{"compound": "TiCdLi₂O₄", "space_group": "P4₁22", "method": "G0W0 from r²SCAN (with r²SCAN's spin-orbit coupling added)", "minimum vertical band gap from one-shot GW with spin-orbit coupling [eV]": 4.89, "lowest direct bandgap relative to the fundamental bandgap (one-shot GW with spin-orbit interaction) [eV]": 0.18}